Computed values

GaTl2LiF6 (space group #164) / DFT-HSE06 / cell volume: 160.4 Å³ / number of atoms in the cell: 10
Zr4In2CO (space group P-3m1) / DFT-PBEsol / cell volume: 139.4 Å³ / number of atoms in the cell: 8
Co4Hf3Si4 (space group #71) / MACE-MPA-0 (machine-learned potential) / cell volume: 307.6 Å³ / number of atoms in the cell: 22 / volume per atom: 13.98 Å³
NiSi (space group #189) / DFT-r2SCAN / cell volume (Z = 3): 75.84 Å³ / volume per atom: 12.64 Å³
Ga2Ag2SeSTe2 (space group #5) / vdW-DF3-opt2 / cell volume (16 atoms): 423.1 Å³
DyK3F6 (space group #225) / DFT-r2SCAN / cell volume (40 atoms): 796.4 Å³
Ni6Mn5Fe (space group C2/m) / MEAM (force field) / cell volume: 279.7 Å³ / number of atoms in the cell: 24 / volume per atom: 11.66 Å³
IrF4 (space group #64) / r²SCAN+rVV10 / cell volume: 242.6 Å³ / number of formula units Z: 4 / volume per atom: 12.13 Å³
RhNa4O4 (space group #87) / DFT-PBE / cell volume: 250.3 Å³ / number of atoms in the cell: 18 / volume per atom: 13.91 Å³
AlTi (space group #51) / TM / cell volume: 63.45 Å³ / number of formula units Z: 2
SnNi2Ta (space group #225) / PET-OMat-S (machine-learned potential) / cell volume: 237.1 Å³ / number of atoms in the cell: 16
Sr8N4O (space group F-43m) / DFT-PBEsol / cell volume (52 atoms): 1271 Å³
Mo3VSe6Te2 (space group #156) / r²SCAN+D3(BJ) / cell volume: 259.3 Å³ / number of formula units Z: 1
ZnBe4Se5 (space group Imm2) / DFT-r2SCAN / cell volume (Z = 2): 364.4 Å³
U3Ba4KO12 (space group #229) / r²SCAN+U / cell volume: 704.8 Å³ / number of atoms in the cell: 40
Ti6GaSn (space group P-3m1) / DFT-PBE / cell volume: 275.8 Å³ / number of atoms in the cell: 16
InBiSe2 (space group #166) / r²SCAN+rVV10 / cell volume (hexagonal axes, 12 atoms): 336.6 Å³
Mg8Cd2Se3STe6 (space group #6) / DFT-PBEsol / cell volume: 602.6 Å³ / number of formula units Z: 1 / volume per atom: 30.13 Å³
SnZn2Zr2 (space group #65) / vdW-DF3-opt1 / cell volume: 183.9 Å³ / number of atoms in the cell: 10
Nb8N5 (space group #65) / DFT-PBE / cell volume (26 atoms): 331.6 Å³ / volume per atom: 12.75 Å³
FeO (space group Fm-3m) / DFT-PBEsol / cell volume: 76.71 Å³ / number of atoms in the cell: 8
Nb3Se5Cl7 (space group P21/m) / vdW-DF2 / cell volume: 830.4 Å³ / number of atoms in the cell: 30 / volume per atom: 27.68 Å³
VWO4 (space group #65) / DFT-PBE / cell volume (12 atoms): 129.9 Å³
hexagonal WO3 (space group P6/mmm) / PET-OMAD-S (machine-learned potential) / cell volume (Z = 3): 180.6 Å³